Simulation summary

compound & symmetry & method & result \\
\hline
cubic AgCu2In & #216 & LDA & cell volume (Z = 4) 234.4 Å³; volume per atom 14.65 Å³ \\
monoclinic TcPdO4 & #14 & SevenNet-0 (machine-learned potential) & cell volume 135.9 Å³; number of atoms in the cell 12 \\
orthorhombic YNbCo & #57 & r²SCAN & cell volume 235.6 Å³; number of atoms in the cell 12 \\
monoclinic Mg2Ge4S3Se3 & #8 & PET-OMAD-S (machine-learned potential) & cell volume 481.1 Å³; number of formula units Z 2 \\